Calculated properties

## tetragonal Y$_2$ScAu$_2$ (space group P4/mbm)
r²SCAN results
calculated density: 8.49 g/cm³

## tetragonal BaLu$_2$ZnSe$_5$ (space group I4/mcm)
HSE results
calculated density: 7.088 g/cm³
nearest-neighbor distance averaged over all atoms: 2.683 Å
a-axis lattice constant: 7.945 Å
c-axis lattice parameter: 14.07 Å
average distance from the Lu site to its 8 nearest neighbors: 2.968 Å

## TiW (space group P4/nmm)
r²SCAN results
calculated density: 11.7 g/cm³

## amorphous Ni$_{72}$Ta$_{23}$P$_5$
r²SCAN results
remark: a learned potential made the glass
mass density (ρ): 11.593 g/cm³
energy of formation: -0.205 eV/atom

## monoclinic Sr$_3$CaTi$_4$O$_{12}$ (space group C2)
r²SCAN results
calculated density: 4.85 g/cm³

## amorphous (Bi$_2$O$_3$)$_{0.525}$(ZrO$_2$)$_{0.333}$(Ta$_2$O$_5$)$_{0.142}$
r²SCAN+rVV10 results
remark: a learned potential made the glass
mass density (ρ): 8.085 g/cm³
modulus of elasticity in tension: 68.821 GPa
average cation coordination: 5.652
average bond length: 2.207 Å
energy of formation: -2.207 eV/atom

## rocksalt magnesium sulfide
r²SCAN results
calculated density: 2.66 g/cm³
formation energy ΔE$_{cp}$ relative to the most competing phases: -842 meV/atom
cohesion energy: 4.01 eV/atom
experiment: density = 2.68 g/cm³ (pycnometry), cohesive energy = 185 kcal/mol (six-coordinate structure)

## monoclinic GeSiN$_2$S (space group P2$_1$/c)
r²SCAN+rVV10 results
calculated density: 3.71 g/cm³
formation energy ΔE$_{cp}$ relative to the most competing phases: 61 meV/atom
cohesion energy: 5.05 eV/atom

## amorphous Sb$_{22}$Te$_{59}$Se$_{19}$
r²SCAN+rVV10 results
remark: a learned potential made the glass
mass density (ρ): 5.685 g/cm³
modulus of elasticity in tension: 21.336 GPa
average atomic coordination: 2.487
average bond length: 2.802 Å
energy of formation: 0.007 eV/atom

## monoclinic tantalum dinitride (space group C2/m)
r²SCAN results
calculated density: 8.45 g/cm³
formation energy ΔE$_{cp}$ relative to the most competing phases: 86 meV/atom
cohesion energy: 6.89 eV/atom
Fermi-level density of states: 0.14 per eV per atom

## monoclinic Ta$_4$ReWMnCr (space group Pm), 2 + 2 superlattice
r²SCAN results
calculated density: 16.08 g/cm³
nearest-neighbor distance averaged over all atoms: 2.668 Å
a-axis lattice constant: 8.850 Å
cell parameter along the b axis: 3.139 Å
c-axis lattice parameter: 8.926 Å
lattice angle β of the conventional cell: 90.04 °

## monoclinic CaTm$_2$Se$_4$ (space group P2/m)
HSE results
calculated density: 5.95 g/cm³
formation energy ΔE$_{cp}$ relative to the most competing phases: 8 meV/atom
experiment: CaTm2Se4 (rhombohedral CaHo2Se4 type): density = 5.93 g/cm³ (X-ray density)